Computed values

Task: estimate the DFT-r2SCAN result for orthorhombic InNbTe2O8 [Pca2_1].
Answer: highest polar longitudinal frequency 922 cm-1

Q: What does r2SCAN and HSE06 give for monoclinic Cu2Ge3O8 [C2/m]?
A: The highest polar longitudinal frequency is 749 cm-1.

Q: What does PBEsol+U give for monoclinic MoYO4 [C2/c]?
A: The highest polar longitudinal frequency is 819 cm-1.

Task: estimate the r2SCAN and HSE06 result for Li2RuF6 [P42/mnm].
Answer: highest polar longitudinal frequency 674 cm-1

Q: What does r2SCAN and r2SCAN+rVV10 give for trigonal TlSbO3 [P-31c]?
A: The highest polar longitudinal frequency is 663 cm-1.

Q: What does DFT-r2SCAN give for TlBe2(BO3)F2 [R32]?
A: The highest polar longitudinal frequency is 1384 cm-1.

Task: estimate the DFT-r2SCAN result for monoclinic KH3PO3F [P2_1/c].
Answer: highest polar longitudinal frequency 2927 cm-1

Task: estimate the DFT-r2SCAN result for monoclinic AlCs3O3 [P2_1/c].
Answer: highest polar longitudinal frequency 781 cm-1